Calculated properties

rhombohedral AuCs8In8Tl3 [R-3c] by r²SCAN+rVV10 -> magnetic moment per formula unit 0.00 μB